Calculated properties

With r²SCAN, we obtain for SrPt2CuGa4 [R-3m] (remark: metallic, and in good metals electrons carry most of the heat) a ratio of bulk to shear moduli (K/G) of 3.44, a speed of longitudinal sound waves of 3.48 km s⁻¹, a speed of sound (transverse waves) of 1.59 km s⁻¹, a mean acoustic wave velocity of 1.80 km s⁻¹, a θ_Debye of 203 K and a glass limit of κ_lat of 0.54 W m⁻¹ K⁻¹. Calculations on FeNi6Zn [P4/mmm] with r²SCAN (remark: metallic, and in good metals electrons carry most of the heat) yield a ratio of bulk to shear moduli (K/G) of 2.13, a speed of longitudinal sound waves of 6.02 km s⁻¹, a speed of sound (transverse waves) of 3.23 km s⁻¹, a mean acoustic wave velocity of 3.61 km s⁻¹, a θ_Debye of 484 K and a glass limit of κ_lat of 1.4 W m⁻¹ K⁻¹. Calculations on CaHf4S8 [R-3m] with r²SCAN (remark: metallic, and in good metals electrons carry most of the heat) yield a ratio of bulk to shear moduli (K/G) of 1.40, a speed of longitudinal sound waves of 4.09 km s⁻¹, a speed of sound (transverse waves) of 2.47 km s⁻¹, a mean acoustic wave velocity of 2.73 km s⁻¹, a θ_Debye of 286 K and a glass limit of κ_lat of 0.62 W m⁻¹ K⁻¹. With r²SCAN, we obtain for NASICON-type silver zirconium phosphate a ratio of bulk to shear moduli (K/G) of 2.62, a speed of longitudinal sound waves of 6.96 km s⁻¹, a speed of sound (transverse waves) of 3.50 km s⁻¹, a mean acoustic wave velocity of 3.93 km s⁻¹, a θ_Debye of 480 K and a glass limit of κ_lat of 1.3 W m⁻¹ K⁻¹. Calculations on BaIr2Sn2 [P4/nmm] with r²SCAN (remark: metallic, and in good metals electrons carry most of the heat) yield a ratio of bulk to shear moduli (K/G) of 2.91, a speed of longitudinal sound waves of 3.76 km s⁻¹, a speed of sound (transverse waves) of 1.83 km s⁻¹, a mean acoustic wave velocity of 2.05 km s⁻¹, a θ_Debye of 214 K and a glass limit of κ_lat of 0.51 W m⁻¹ K⁻¹. Calculations on Sr2Au2Zn3 [C2/m] with r²SCAN (remark: metallic, and in good metals electrons carry most of the heat) yield a ratio of bulk to shear moduli (K/G) of 2.47, a speed of longitudinal sound waves of 3.27 km s⁻¹, a speed of sound (transverse waves) of 1.68 km s⁻¹, a mean acoustic wave velocity of 1.88 km s⁻¹, a θ_Debye of 197 K and a glass limit of κ_lat of 0.46 W m⁻¹ K⁻¹. Calculations on HfZr2S6 [C2/m] with r2SCAN+rVV10 yield a ratio of bulk to shear moduli (K/G) of 1.45, a speed of longitudinal sound waves of 4.02 km s⁻¹, a speed of sound (transverse waves) of 2.41 km s⁻¹, a mean acoustic wave velocity of 2.67 km s⁻¹, a θ_Debye of 280 K and a glass limit of κ_lat of 0.61 W m⁻¹ K⁻¹. With r²SCAN, we obtain for Ba3Sr2Au2 [C2/m] (remark: metallic, and in good metals electrons carry most of the heat) a ratio of bulk to shear moduli (K/G) of 1.70, a speed of longitudinal sound waves of 2.35 km s⁻¹, a speed of sound (transverse waves) of 1.35 km s⁻¹, a mean acoustic wave velocity of 1.50 km s⁻¹, a θ_Debye of 126 K and a glass limit of κ_lat of 0.22 W m⁻¹ K⁻¹. Calculations on La6GeP2S3 [C2/m] with r2SCAN+rVV10 (remark: metallic, and in good metals electrons carry most of the heat) yield a ratio of bulk to shear moduli (K/G) of 1.71, a speed of longitudinal sound waves of 5.03 km s⁻¹, a speed of sound (transverse waves) of 2.88 km s⁻¹, a mean acoustic wave velocity of 3.20 km s⁻¹, a θ_Debye of 317 K and a glass limit of κ_lat of 0.67 W m⁻¹ K⁻¹. With r2SCAN+U, we obtain for BiMg2FeO6 [R3] a ratio of bulk to shear moduli (K/G) of 1.88, a speed of longitudinal sound waves of 6.69 km s⁻¹, a speed of sound (transverse waves) of 3.73 km s⁻¹, a mean acoustic wave velocity of 4.15 km s⁻¹, a θ_Debye of 554 K and a glass limit of κ_lat of 1.6 W m⁻¹ K⁻¹. With r2SCAN+rVV10, we obtain for Sr2La4P3O2 [I4/mmm] (remark: metallic, and in good metals electrons carry most of the heat) a ratio of bulk to shear moduli (K/G) of 2.00, a speed of longitudinal sound waves of 4.83 km s⁻¹, a speed of sound (transverse waves) of 2.65 km s⁻¹, a mean acoustic wave velocity of 2.95 km s⁻¹, a θ_Debye of 301 K and a glass limit of κ_lat of 0.66 W m⁻¹ K⁻¹. Calculations on Ca4SiP [P4/mmm] with r²SCAN (remark: metallic, and in good metals electrons carry most of the heat) yield a ratio of bulk to shear moduli (K/G) of 1.57, a speed of longitudinal sound waves of 6.14 km s⁻¹, a speed of sound (transverse waves) of 3.61 km s⁻¹, a mean acoustic wave velocity of 4.00 km s⁻¹, a θ_Debye of 390 K and a glass limit of κ_lat of 0.80 W m⁻¹ K⁻¹. With r²SCAN, we obtain for MgRh6Ge3P [P-6m2] (remark: metallic, and in good metals electrons carry most of the heat) a ratio of bulk to shear moduli (K/G) of 2.68, a speed of longitudinal sound waves of 5.71 km s⁻¹, a speed of sound (transverse waves) of 2.85 km s⁻¹, a mean acoustic wave velocity of 3.20 km s⁻¹, a θ_Debye of 389 K and a glass limit of κ_lat of 1.1 W m⁻¹ K⁻¹. With r²SCAN, we obtain for SrCuScS3 [P21/m] a ratio of bulk to shear moduli (K/G) of 1.68, a speed of longitudinal sound waves of 5.47 km s⁻¹, a speed of sound (transverse waves) of 3.15 km s⁻¹, a mean acoustic wave velocity of 3.49 km s⁻¹, a θ_Debye of 378 K and a glass limit of κ_lat of 0.86 W m⁻¹ K⁻¹. Calculations on TaFe4In [F-43m] with r²SCAN (remark: metallic, and in good metals electrons carry most of the heat) yield a ratio of bulk to shear moduli (K/G) of 1.82, a speed of longitudinal sound waves of 5.29 km s⁻¹, a speed of sound (transverse waves) of 2.98 km s⁻¹, a mean acoustic wave velocity of 3.31 km s⁻¹, a θ_Debye of 411 K and a glass limit of κ_lat of 1.1 W m⁻¹ K⁻¹. Calculations on LaAgZn3 [Cmcm] with r²SCAN (remark: metallic, and in good metals electrons carry most of the heat) yield a ratio of bulk to shear moduli (K/G) of 3.69, a speed of longitudinal sound waves of 3.75 km s⁻¹, a speed of sound (transverse waves) of 1.67 km s⁻¹, a mean acoustic wave velocity of 1.89 km s⁻¹, a θ_Debye of 207 K and a glass limit of κ_lat of 0.53 W m⁻¹ K⁻¹.